Computed values

crystal & method & maximum first-shell bond length around palladium [Å] \\
\hline
orthorhombic TiPd martensite & DFT-r2SCAN & 2.924 \\